| Compound | Space group | System | Theory | Static ω_min in the supercell (SCPH, ML potential, T = 600 K) [cm⁻¹] | Static frequency of the softest cell-doubling mode at 600 K (SCPH, machine-learned potential) [cm⁻¹] | Lowest static optical phonon frequency at Γ (SCPH, ML potential, 600 K) [cm⁻¹] | Lattice anharmonicity σ for thermal plus zero-point displacements at 600 K by SCPH with a machine-learning force field | SCPH atomic volume at 600 K using a machine learning interatomic potential [Å³ per atom] | SCPH phonon free energy at 600 K using a machine learning interatomic potential [meV per atom] |
|---|---|---|---|---|---|---|---|---|---|
| SnBa2 | P-62m, No. 189 | temperature: 600 | PET-OMat, anharmonic (SCPH), on a structure that the potential relaxed and DFT didn't | 22 | 22 | 41 | 0.39 | 46.82 | -295.5 |